DFT results

| formula | space group | method | result |
|---|---|---|---|
| orthorhombic Nb14PtGa | Cmmm | r²SCAN | shortest Nb–Nb bond length 2.78 Å; shortest Nb–Pt distance 2.80 Å; shortest Nb–Ga distance 2.84 Å |
| Y2RhGa | P21/m | r²SCAN | shortest Rh–Ga distance 2.68 Å; shortest Y–Rh distance 2.90 Å |
| monoclinic NiMnSe4 | P2/m | r²SCAN+rVV10 | shortest Ni–Se distance 2.39 Å; shortest Mn–Se distance 2.45 Å |
| C12H8CuN4O2 | P21 | r²SCAN+rVV10 | shortest C–H distance 1.08 Å; shortest N–N bond length 1.14 Å; shortest C–O distance 1.26 Å; shortest C–N distance 1.33 Å; shortest C–C bond length 1.38 Å; shortest Cu–O distance 1.95 Å |